## perovskite potassium magnesium trifluoride (space group Pm-3m, No. 221)
BLYP results
unit cell volume (5 atoms): 67.65 Å³